{"compound": "LaOI", "space_group": "P4/nmm", "system": "neutral iodine vacancy, 24-atom cell", "method": "LDA", "net spin moment of the cell [μB]": 0.982, "largest spin moment on one atom [μB]": 0.220}
{"compound": "PaO(IO₄)", "space_group": "P2₁2₁2₁", "method": "r2SCAN, of the electrons alone, at long wavelengths", "refractive index": 2.316, "birefringence": 0.213}
{"compound": "LiPS₂", "space_group": "Cc", "method": "r2SCAN", "density [g/cm³]": 2.21, "cohesive energy [eV/atom]": 3.44}
{"compound": "MoCoNiCu", "space_group": "I4̄m2", "method": "PBEsol", "elastic Debye temperature [K]": 446.8}
{"compound": "TaNbC2", "space_group": "P4/mmm", "system": "1 + 1 superlattice", "method": "r2SCAN", "volume [Å³ per atom]": 11.2}
{"compound": "HfNbC", "space_group": "R3m", "method": "PBEsol", "remark": "without LO-TO splitting", "highest zone-center phonon [cm⁻¹]": 640}
{"compound": "U₂H₂Te", "space_group": "I4/mmm", "method": "PBE", "density [g/cm³]": 12.86, "energy above competing phases [meV/atom]": 56, "cohesive energy [eV/atom]": 4.20, "states at Fermi level [per eV per atom]": 1.22}
{"compound": "HgAl2S4", "space_group": "I-4", "method": "PBEsol", "elastic constant C33 [GPa]": 59.72, "elastic constant C44 [GPa]": 32.58, "Poisson's ratio (Hill average)": 0.268, "longitudinal speed of sound in a polycrystal [km/s]": 4.155, "transverse speed of sound in a polycrystal [km/s]": 2.341, "elastic Debye temperature [K]": 276.2}
{"compound": "Mn₂PN₃", "space_group": "Cmc2₁", "method": "r2SCAN+rVV10", "density [g/cm³]": 4.65, "energy above competing phases [meV/atom]": -139, "cohesive energy [eV/atom]": 4.87}
{"compound": "TaSiC₂", "space_group": "P3m1", "system": "(112̄0) surface, 6.4 Å film", "method": "PBE", "work function [eV]": 4.13}
{"compound": "LaIBr", "space_group": "P6₃mc", "method": "r2SCAN+rVV10", "largest atomic moment [μB]": 0.34, "magnetisation [T]": 0.00, "lead of parallel spins over the best other order [meV per magnetic atom]": -2}
{"compound": "VRuSi", "space_group": "F4̄3m", "method": "r2SCAN", "volume [Å³ per atom]": 15.4}